With r2SCAN meta-GGA, we obtain for Ta₂S₃ (P6₃22) a 298 K rms displacement ⟨u_c²⟩^(1/2) of tantalum atoms of 0.055 Å, a square root of the mean-square displacement (MSD) of Ta along an axis normal to c at 298 K of 0.057 Å, a 298 K rms displacement ⟨u_c²⟩^(1/2) of sulfur atoms of 0.065 Å and a square root of the mean-square displacement (MSD) of S along an axis normal to c at 298 K of 0.065 Å. With r2SCAN meta-GGA, we obtain for CaSi2B2O8 (Pnma) a B a-axis RMS displacement at 298 K of 0.067 Å, a root-mean-square displacement of boron atoms along b at 298 K of 0.067 Å, a 298 K rms displacement ⟨u_c²⟩^(1/2) of boron atoms of 0.067 Å, an O a-axis RMS displacement at 298 K of 0.080 Å, a root-mean-square displacement of oxygen atoms along b at 298 K of 0.078 Å and a 298 K rms displacement ⟨u_c²⟩^(1/2) of oxygen atoms of 0.079 Å. With r2SCAN meta-GGA, we obtain for MoRu₇ (P-6m2) a 298 K rms displacement ⟨u_c²⟩^(1/2) of molybdenum atoms of 0.054 Å, a square root of the mean-square displacement (MSD) of Mo along an axis normal to c at 298 K of 0.049 Å, a 298 K rms displacement ⟨u_c²⟩^(1/2) of ruthenium atoms of 0.051 Å and a square root of the mean-square displacement (MSD) of Ru along an axis normal to c at 298 K of 0.049 Å. Calculations on stannite copper cobalt tin selenide with r2SCAN meta-GGA yield a 298 K rms displacement ⟨u_c²⟩^(1/2) of copper atoms of 0.132 Å, a square root of the mean-square displacement (MSD) of Cu along an axis normal to c at 298 K of 0.126 Å, a 298 K rms displacement ⟨u_c²⟩^(1/2) of cobalt atoms of 0.102 Å, a square root of the mean-square displacement (MSD) of Co along an axis normal to c at 298 K of 0.103 Å, a 298 K rms displacement ⟨u_c²⟩^(1/2) of tin atoms of 0.099 Å and a square root of the mean-square displacement (MSD) of Sn along an axis normal to c at 298 K of 0.098 Å. Calculations on BaSc2(P2O7)2 (P-1) with r2SCAN meta-GGA yield a Ba a-axis RMS displacement at 298 K of 0.136 Å, a root-mean-square displacement of barium atoms along b at 298 K of 0.106 Å, a 298 K rms displacement ⟨u_c²⟩^(1/2) of barium atoms of 0.137 Å, a Sc a-axis RMS displacement at 298 K of 0.074 Å, a root-mean-square displacement of scandium atoms along b at 298 K of 0.069 Å and a 298 K rms displacement ⟨u_c²⟩^(1/2) of scandium atoms of 0.079 Å. With r2SCAN meta-GGA, we obtain for Cu2HgSnSe3S (Cm) a Sn a-axis RMS displacement at 298 K of 0.111 Å, a root-mean-square displacement of tin atoms along b at 298 K of 0.103 Å, a 298 K rms displacement ⟨u_c²⟩^(1/2) of tin atoms of 0.106 Å, a Se a-axis RMS displacement at 298 K of 0.118 Å, a root-mean-square displacement of selenium atoms along b at 298 K of 0.107 Å and a 298 K rms displacement ⟨u_c²⟩^(1/2) of selenium atoms of 0.116 Å. With r2SCAN meta-GGA, we obtain for Ni₃Sn₄ (R-3m) a 298 K rms displacement ⟨u_c²⟩^(1/2) of nickel atoms of 0.078 Å, a square root of the mean-square displacement (MSD) of Ni along an axis normal to c at 298 K of 0.085 Å, a 298 K rms displacement ⟨u_c²⟩^(1/2) of tin atoms of 0.085 Å and a square root of the mean-square displacement (MSD) of Sn along an axis normal to c at 298 K of 0.080 Å. Calculations on Ba₂HfTe₂S₂ (I4/mmm) with r²SCAN+rVV10 yield a 298 K rms displacement ⟨u_c²⟩^(1/2) of sulfur atoms of 0.115 Å and a square root of the mean-square displacement (MSD) of S along an axis normal to c at 298 K of 0.100 Å. With r²SCAN+rVV10, we obtain for C8H16Ba2O14 (P-1) a C a-axis RMS displacement at 298 K of 0.131 Å, a root-mean-square displacement of carbon atoms along b at 298 K of 0.126 Å, a 298 K rms displacement ⟨u_c²⟩^(1/2) of carbon atoms of 0.099 Å, an O a-axis RMS displacement at 298 K of 0.187 Å, a root-mean-square displacement of oxygen atoms along b at 298 K of 0.146 Å and a 298 K rms displacement ⟨u_c²⟩^(1/2) of oxygen atoms of 0.136 Å. Calculations on Ca₂AsI (R-3m) with r²SCAN+rVV10 yield a 298 K rms displacement ⟨u_c²⟩^(1/2) of calcium atoms of 0.110 Å, a square root of the mean-square displacement (MSD) of Ca along an axis normal to c at 298 K of 0.107 Å, a 298 K rms displacement ⟨u_c²⟩^(1/2) of arsenic atoms of 0.114 Å, a square root of the mean-square displacement (MSD) of As along an axis normal to c at 298 K of 0.092 Å, a 298 K rms displacement ⟨u_c²⟩^(1/2) of iodine atoms of 0.115 Å and a square root of the mean-square displacement (MSD) of I along an axis normal to c at 298 K of 0.128 Å. With r2SCAN meta-GGA, we obtain for rubidium ozonide (P2₁/c) a Rb a-axis RMS displacement at 298 K of 0.158 Å, a root-mean-square displacement of rubidium atoms along b at 298 K of 0.163 Å, a 298 K rms displacement ⟨u_c²⟩^(1/2) of rubidium atoms of 0.163 Å, an O a-axis RMS displacement at 298 K of 0.194 Å, a root-mean-square displacement of oxygen atoms along b at 298 K of 0.198 Å and a 298 K rms displacement ⟨u_c²⟩^(1/2) of oxygen atoms of 0.185 Å. Calculations on Na₂MnCr₂Se₆ (C2/m) with r2SCAN meta-GGA yield a Cr a-axis RMS displacement at 298 K of 0.080 Å, a root-mean-square displacement of chromium atoms along b at 298 K of 0.081 Å, a 298 K rms displacement ⟨u_c²⟩^(1/2) of chromium atoms of 0.110 Å, a Se a-axis RMS displacement at 298 K of 0.091 Å, a root-mean-square displacement of selenium atoms along b at 298 K of 0.091 Å and a 298 K rms displacement ⟨u_c²⟩^(1/2) of selenium atoms of 0.108 Å. With r²SCAN+rVV10, we obtain for ZnC6H2O4N2·2H2O (P-1) a Zn a-axis RMS displacement at 298 K of 0.125 Å, a root-mean-square displacement of zinc atoms along b at 298 K of 0.118 Å, a 298 K rms displacement ⟨u_c²⟩^(1/2) of zinc atoms of 0.089 Å, a C a-axis RMS displacement at 298 K of 0.113 Å, a root-mean-square displacement of carbon atoms along b at 298 K of 0.105 Å and a 298 K rms displacement ⟨u_c²⟩^(1/2) of carbon atoms of 0.093 Å. Calculations on (H₃O)₂ZrF₆ (C2/c) with r²SCAN+rVV10 yield a H a-axis RMS displacement at 298 K of 0.172 Å, a root-mean-square displacement of hydrogen atoms along b at 298 K of 0.153 Å, a 298 K rms displacement ⟨u_c²⟩^(1/2) of hydrogen atoms of 0.191 Å, a F a-axis RMS displacement at 298 K of 0.142 Å, a root-mean-square displacement of fluorine atoms along b at 298 K of 0.109 Å and a 298 K rms displacement ⟨u_c²⟩^(1/2) of fluorine atoms of 0.150 Å. Calculations on CaFeF5 (P21/c) with r²SCAN+U yield a Ca a-axis RMS displacement at 298 K of 0.092 Å, a root-mean-square displacement of calcium atoms along b at 298 K of 0.089 Å, a 298 K rms displacement ⟨u_c²⟩^(1/2) of calcium atoms of 0.093 Å, a Fe a-axis RMS displacement at 298 K of 0.083 Å, a root-mean-square displacement of iron atoms along b at 298 K of 0.085 Å and a 298 K rms displacement ⟨u_c²⟩^(1/2) of iron atoms of 0.079 Å. Calculations on Pt₂SeS₃ (C2/m) with r²SCAN+rVV10 yield a Pt a-axis RMS displacement at 298 K of 0.083 Å, a root-mean-square displacement of platinum atoms along b at 298 K of 0.060 Å, a 298 K rms displacement ⟨u_c²⟩^(1/2) of platinum atoms of 0.063 Å, a Se a-axis RMS displacement at 298 K of 0.090 Å, a root-mean-square displacement of selenium atoms along b at 298 K of 0.076 Å and a 298 K rms displacement ⟨u_c²⟩^(1/2) of selenium atoms of 0.080 Å. Calculations on CsCd(NO2)3 (R3) with r2SCAN meta-GGA yield a 298 K rms displacement ⟨u_c²⟩^(1/2) of cesium atoms of 0.136 Å, a square root of the mean-square displacement (MSD) of Cs along an axis normal to c at 298 K of 0.139 Å, a 298 K rms displacement ⟨u_c²⟩^(1/2) of cadmium atoms of 0.116 Å, a square root of the mean-square displacement (MSD) of Cd along an axis normal to c at 298 K of 0.122 Å, a 298 K rms displacement ⟨u_c²⟩^(1/2) of nitrogen atoms of 0.132 Å and a square root of the mean-square displacement (MSD) of N along an axis normal to c at 298 K of 0.134 Å. Calculations on double perovskite YNMO with r²SCAN+U yield a Mn a-axis RMS displacement at 298 K of 0.054 Å, a root-mean-square displacement of manganese atoms along b at 298 K of 0.053 Å, a 298 K rms displacement ⟨u_c²⟩^(1/2) of manganese atoms of 0.053 Å, an O a-axis RMS displacement at 298 K of 0.073 Å, a root-mean-square displacement of oxygen atoms along b at 298 K of 0.071 Å and a 298 K rms displacement ⟨u_c²⟩^(1/2) of oxygen atoms of 0.073 Å. Calculations on Fe₃F₈·2H₂O (P-1) with r²SCAN+U yield a H a-axis RMS displacement at 298 K of 0.180 Å, a root-mean-square displacement of hydrogen atoms along b at 298 K of 0.179 Å, a 298 K rms displacement ⟨u_c²⟩^(1/2) of hydrogen atoms of 0.188 Å, a F a-axis RMS displacement at 298 K of 0.122 Å, a root-mean-square displacement of fluorine atoms along b at 298 K of 0.121 Å and a 298 K rms displacement ⟨u_c²⟩^(1/2) of fluorine atoms of 0.129 Å. With r2SCAN meta-GGA, we obtain for Zr₄RhZn (P4/mmm) a 298 K rms displacement ⟨u_c²⟩^(1/2) of zirconium atoms of 0.078 Å, a square root of the mean-square displacement (MSD) of Zr along an axis normal to c at 298 K of 0.075 Å, a 298 K rms displacement ⟨u_c²⟩^(1/2) of rhodium atoms of 0.096 Å, a square root of the mean-square displacement (MSD) of Rh along an axis normal to c at 298 K of 0.107 Å, a 298 K rms displacement ⟨u_c²⟩^(1/2) of zinc atoms of 0.104 Å and a square root of the mean-square displacement (MSD) of Zn along an axis normal to c at 298 K of 0.100 Å. With r²SCAN+U, we obtain for Y₂ZnMnO₆ (P2₁/c) an Y a-axis RMS displacement at 298 K of 0.069 Å, a root-mean-square displacement of yttrium atoms along b at 298 K of 0.062 Å, a 298 K rms displacement ⟨u_c²⟩^(1/2) of yttrium atoms of 0.070 Å, a Zn a-axis RMS displacement at 298 K of 0.074 Å, a root-mean-square displacement of zinc atoms along b at 298 K of 0.074 Å and a 298 K rms displacement ⟨u_c²⟩^(1/2) of zinc atoms of 0.069 Å. With r2SCAN meta-GGA, we obtain for Zn₂SnGeN₄ (Pmn2₁) a Zn a-axis RMS displacement at 298 K of 0.074 Å, a root-mean-square displacement of zinc atoms along b at 298 K of 0.070 Å, a 298 K rms displacement ⟨u_c²⟩^(1/2) of zinc atoms of 0.073 Å, a Sn a-axis RMS displacement at 298 K of 0.059 Å, a root-mean-square displacement of tin atoms along b at 298 K of 0.062 Å and a 298 K rms displacement ⟨u_c²⟩^(1/2) of tin atoms of 0.062 Å. With r2SCAN meta-GGA, we obtain for Lu₃RuO₇ (Amm2) an O a-axis RMS displacement at 298 K of 0.074 Å, a root-mean-square displacement of oxygen atoms along b at 298 K of 0.087 Å and a 298 K rms displacement ⟨u_c²⟩^(1/2) of oxygen atoms of 0.099 Å. With r2SCAN meta-GGA, we obtain for AgAu₂O₄ (I4₁/a) a 298 K rms displacement ⟨u_c²⟩^(1/2) of silver atoms of 0.120 Å, a square root of the mean-square displacement (MSD) of Ag along an axis normal to c at 298 K of 0.074 Å, a 298 K rms displacement ⟨u_c²⟩^(1/2) of gold atoms of 0.062 Å, a square root of the mean-square displacement (MSD) of Au along an axis normal to c at 298 K of 0.066 Å, a 298 K rms displacement ⟨u_c²⟩^(1/2) of oxygen atoms of 0.080 Å and a square root of the mean-square displacement (MSD) of O along an axis normal to c at 298 K of 0.086 Å.